Computed values

Within DFT-PBE, Ga1 Mg1 O4 Sc1 (R3m) is found to have a conventional cell volume (hexagonal axes) of 243.7 Å³ and a number of formula units Z of 3.
Cd1 Ge1 Te4 Tl2 (I4̄2m) was studied in r2SCAN+rVV10, where its conventional cell volume equals 506.2 Å³ and its number of formula units Z equals 2.